Compound & Space group & Case & Theory & Remark & Result \\
\hline
MnV₃ & Cmmm, no. 65 & - & AM05 & - & near-Fermi-level density of states (DOS, window half-width ≈ 0.2 eV) 0.940 states/eV per atom; ⟨v_F⟩ 3.801 10⁵ m/s \\
Rh₇La₃As₄ & C2/m, no. 12 & - & DFT (r2SCAN) & - & calculated E_g 0.00 eV \\
AuNiLa & C2/m, no. 12 & - & DFT (r2SCAN) & - & imaginary part of the interband dielectric function at 3 eV 11; imaginary part of the interband dielectric function at 5 eV 7.1 \\
calcium ferrite-type Al₂CaO₄(100) surface & Pnma, no. 62 & - & r2SCAN+rVV10 & - & specific surface energy 1.69 J m⁻² \\
HfK₂Sb₂O₆ & P3̄m1, no. 164 & - & r2SCAN+rVV10 shifted to the HSE06 gap & - & energy at which direct absorption first reaches 1 per micrometre 4.58 eV; calculated absorption edge offset above E_g 0.61 eV; energy at which direct absorption first reaches 10 per micrometre 4.63 eV; linear absorption coefficient (direct transitions, 589 nm) 0.00 per μm; theoretical maximum power conversion efficiency of a 0.5 μm thick solar cell from direct absorption 0.0 % \\
PuRb₂Si₃O₉ & P6₃/m, no. 176 & - & DFT (r2SCAN) & - & conduction-band effective mass along c 5.2 m₀ \\
PtGeTe & P213 & temperature: 300, bands: hse06, carriers: holes, doping: 19 & AMSET without the carriers' screening of phonons (r2SCAN's bands fitted to HSE06's, with spin-orbit coupling) & - & AMSET hole drift mobility at T = 300 K 1059 cm²/Vs; hole drift mobility along the second-best axis at T = 300 K from AMSET 1059 cm²/Vs; POP share of the total hole scattering rate at 300 K (pure crystal) 88 %; intrinsic hole–polar-phonon scattering rate at 300 K 6.7 per ps; μ_h (p = 10¹⁹ cm⁻³, 300 K, AMSET) 667 cm²/Vs; electrical conductivity σ computed with AMSET for 10¹⁹ cm⁻³ hole doping at 300 K 1068 S/cm \\
Rh₇Ba₃P₂ & R3̄m, no. 166 & - & DFT (r2SCAN) & - & optical dielectric constant (real part, 633 nm) 0.88; imaginary relative permittivity (2nk) at 633 nm 18 \\
Sc4NiPt2Zn & R-3m & (0001) surface, ending in half a plane of Zn over Sc & DFT (r2SCAN) & - & shift of the outer Zn atoms toward the vacuum, relative to the slab midplane -0.19 angstrom \\
CuNiYLa & Amm2, no. 38 & - & DFT (r2SCAN) & - & unscreened Drude ħω_p 3.69 eV; minimum Drude plasma frequency over polarization directions 3.13 eV; energy of the lowest-lying plasmon 12.17 eV; negative of the ratio of the real to the imaginary part of the permittivity at 633 nm 0.20; fraction of incident sunlight absorbed by an opaque specimen 39 %; visible light transmittance of a 10 nm film 27 % \\
Ga₉Ir₂La & P6/mmm, no. 191 & - & DFT (r2SCAN) & metallic, and in good metals electrons carry most of the heat & B/G 3.39; longitudinal sound velocity 3.98 km/s; transverse acoustic velocity 1.83 km/s; mean sound speed 2.06 km/s; Debye temperature (Θ_D) 232 K; minimum lattice thermal conductivity 0.61 W m⁻¹ K⁻¹ \\
Ga₃RhY₃(001) surface & Cmcm, no. 63 & - & RPBE & on the first side of (001), next to Ga, Rh and Y & RPBE activation energy for N₂* dissociation 0.31 eV; DFT-RPBE energy of side-by-side N₂ dissociation products -1.35 eV \\